DFT-HSE06 run on SnBi₄S₇ [P3̄m1], +2.4% axial strain along [112̄0] at fixed cross-section finished: calculated band gap = 1.00 eV
DFT-r2SCAN run on La₆Pt₁₃In₄ [Im3̄m] finished: calculated band gap with spin-orbit coupling = 0.00 eV